First-principles data

DFT-PBE run on Ta2MoOs [#225] finished: volume of the unit cell (Z = 4) = 263.1 Å³, volume per atom = 16.44 Å³
DFT (r2SCAN) run on LaRu2B2 [#139] finished: cell volume (10 atoms) = 160.7 Å³
rMS-RPBEl run on BaYMn4P4 [#123] (remark: doubtful) finished: unit-cell volume = 166.4 Å³, number of formula units Z = 1
DFT-PBE run on LiAuCu [#74] finished: unit cell volume = 196.8 Å³, number of formula units Z = 4
DFT-PBE run on WO3 [P4/nmm] finished: unit-cell volume (8 atoms) = 112.7 Å³
PET-OMat-S (machine-learned potential) run on Ca2Rh3In [#166] finished: cell volume (hexagonal axes, 18 atoms) = 353.6 Å³, volume per atom = 19.64 Å³
r2SCAN+rVV10 run on ZnInAsTe [I212121] finished: unit-cell volume (16 atoms) = 449.9 Å³
DFT (r2SCAN) run on Ti2TaC [#194] finished: cell volume V (Z = 2) = 114.3 Å³, volume per atom = 14.28 Å³
r2SCAN+rVV10 run on CsTlNpTe3 [P21/m] finished: unit-cell volume (Z = 2) = 475.0 Å³
SevenNet-0+D3(BJ) (machine-learned potential) run on ScSF [#129] finished: cell volume V = 82.74 Å³, number of formula units Z = 2, volume per atom = 13.79 Å³
DFT-PBE run on Cs4Te5Se [#8] finished: volume of the conventional unit cell = 944.6 Å³, number of formula units Z = 2
DFT (r2SCAN) run on Np(BH4)3 [Fm-3c] finished: conventional cell volume = 1445 Å³, number of atoms in the cell = 128
DFT-PBE run on BaAc2P2 [#129] finished: cell volume = 759.4 Å³, number of formula units Z = 4, volume per atom = 37.97 Å³
r2SCAN+rVV10 run on Sr3CaS4 [#166] finished: cell volume V (hexagonal axes) = 626.4 Å³, number of atoms in the cell = 24
hybrid DFT (HSE06) run on MgCdSe2 [#123] finished: volume of the unit cell = 87.49 Å³, number of formula units Z = 1, volume per atom = 21.87 Å³
DFT (r2SCAN) run on TiPd9Cu2 [#123] finished: conventional cell volume (12 atoms) = 172.6 Å³, volume per atom = 14.38 Å³
SevenNet-l3i5 (machine-learned potential) run on TiPt4 [I4/m] finished: cell volume (10 atoms) = 154.5 Å³
rev-vdW-DF2 run on germanium ditelluride [#164] finished: volume of the unit cell = 83.34 Å³, number of atoms in the cell = 3
DFT (r2SCAN) run on Zr5Zn2C3 [R-3m] finished: volume of the unit cell (hexagonal axes, Z = 3) = 490.0 Å³
MS-B86bl run on Ni2Cd3 [#164] finished: conventional cell volume (Z = 1) = 86.61 Å³
DFT (r2SCAN) run on LiZrPdIn [#216] finished: unit cell volume = 276.0 Å³, number of formula units Z = 4
rev-vdW-DF2 run on zabuyelite (lithium carbonate) [#15] finished: cell volume = 235.0 Å³, number of atoms in the cell = 24
DFT (r2SCAN) run on BaCuGa2 [#166] finished: volume of the conventional unit cell (hexagonal axes, Z = 3) = 285.4 Å³
hybrid DFT (HSE06) run on BeZnS2 [#122] finished: conventional cell volume (Z = 4) = 269.5 Å³